SnGeC₂Si₈ in Cm; GGA-PBE (remark: doubtful: the cell and its end members may not have kept one structure); mixing energy relative to SnGe₃Si₈ and SnC₃Si₈ in the P1 structure 169.3 meV/atom